Formula  Symmetry  Functional  Remark  Net moment [μB per formula unit]
dimanganese trioxide  P-31c  r2SCAN+U  -  5.0
nickel gallium silicide Ni4Ga3Si  Im-3m  DFT (r2SCAN)  -  0.00
CsTlPo2  I4/mcm  r2SCAN+rVV10  -  0.00
FeOsAl4 intermetallic  Pmc21  PBEsol+SOC  -  0.34
inverse Heusler Fe2CoSi  F-43m  DFT-PBEsol  -  4.88
CoPt4Ni3  P4mm  DFT (r2SCAN)  another spin order may be lower  5.88
ScWB4  Pbam  hybrid DFT (HSE06)  -  0.00
molybdenum vanadium sulfide MoVS4  P-6m2  vdW-DF-cx  -  0.74
francium iron sulfide Fr2Fe3S4  Ibam  r2SCAN+rVV10  -  0.00
CsBiS2  P63/mmc  r2SCAN+rVV10  -  0.00
Ni13CoIr2 intermetallic  P4/mmm  rev-vdW-DF2  another spin order may be lower  8.72
calcium magnesium zinc phosphide CaMg3Zn2P4  P-3m1  DFT (r2SCAN)  -  0.00
V3S2Se4  P3m1  PBEsol+SOC  another spin order may be lower  2.45
nickel manganese fluoride NiMn2F6  P42/mnm  r2SCAN+U  -  0.00
CrAu8 intermetallic  I4/mmm  DFT (r2SCAN)  -  4.48
TiCo3 intermetallic  I4/mmm  DFT-PBEsol  -  2.93
iron tin silicide Fe6SnSi  P4/mmm  DFT (r2SCAN)  -  15.14
ZrAsTe  Immm  DFT (r2SCAN)  -  0.00
lanthanum tin oxide La3SnO2  I4/mmm  r2SCAN+rVV10  -  0.00
V2B2C  R-3m  DFT (r2SCAN)  -  0.00
zinc chromium selenide ZnCr2Se4  Fd-3m  PBE+U  -  6.00
francium cesium manganese bromide FrCsMn2Br6  P-6m2  DFT (r2SCAN)  not the ground state  10.0
Heusler Ni2VSn  -  vdW-DF3-opt2  in its own antiferromagnetic order  0.00
Cu4HfGeO8  C2/m  DFT-PBEsol  another spin order may be lower  3.82
cesium cadmium tin selenide Cs2Cd5SnSe8  C2/c  r2SCAN+rVV10  -  0.00
cesium cadmium germanide Cs2CdGe4  F-43m  r2SCANh  -  0.00
NaCd4As3  P4/mmm  DFT (r2SCAN)  -  0.00
Fe3Co6GeSi2  P-3m1  DFT-PBE  another spin order may be lower  16.51
calcium niobium vanadium fluoride Ca7Nb8VF48  P-1  DFT (r2SCAN)  the magnetic order is undecided  11.00
PrNi4In  F-43m  DFT (r2SCAN)  4f moments left out  0.00
K3GdP2  Ibam  r2SCAN+rVV10  -  7.00
Ti2MoGe2  P4/mbm  DFT (r2SCAN)  -  0.00